PtSSe/WSeTe bilayer | HSE06 with r2SCAN's spin-orbit shift | calculated lower sheet's gap 1.493 eV | calculated upper sheet's gap 2.111 eV
cadmium iodide/molybdenum trioxide bilayer | HSE06 with r2SCAN's spin-orbit shift (remark: unreliable, as it has next to no gap) | calculated lower sheet's gap 3.04 eV | calculated upper sheet's gap 3.12 eV
lanthanum oxyiodide/MoSi2N4 bilayer | HSE06 with r2SCAN's spin-orbit shift | calculated lower sheet's gap 2.40 eV | calculated upper sheet's gap 4.50 eV
germanium monohydride/SiH bilayer | HSE06 with r2SCAN's spin-orbit shift | calculated lower sheet's gap 2.907 eV | calculated upper sheet's gap 1.952 eV
BiTeBr on WSi2N4 | HSE06 with r2SCAN's spin-orbit shift | calculated lower sheet's gap 2.73 eV
boron nitride/MoSi2N4 bilayer | HSE06 with r2SCAN's spin-orbit shift | calculated lower sheet's gap 2.40 eV | calculated upper sheet's gap 5.65 eV
palladium disulfide/WSeTe bilayer | HSE06 with r2SCAN's spin-orbit shift | calculated lower sheet's gap 1.49 eV | calculated upper sheet's gap 2.21 eV
WSSe/tungsten disulfide bilayer | HSE06 with r2SCAN's spin-orbit shift | calculated lower sheet's gap 2.04 eV | calculated upper sheet's gap 1.90 eV
tungsten ditelluride/MoSSe bilayer | HSE06 with r2SCAN's spin-orbit shift | calculated lower sheet's gap 1.94 eV | calculated upper sheet's gap 1.14 eV
Sb2Te3 on MgPSe3 | HSE06 with r2SCAN's spin-orbit shift | calculated lower sheet's gap 3.039 eV | calculated upper sheet's gap 0.718 eV
antimonene on PbI2 | HSE06 with r2SCAN's spin-orbit shift | calculated lower sheet's gap 2.54 eV | calculated upper sheet's gap 1.47 eV
SnSe on GaSe | HSE06 with r2SCAN's spin-orbit shift | calculated lower sheet's gap 2.983 eV | calculated upper sheet's gap 1.510 eV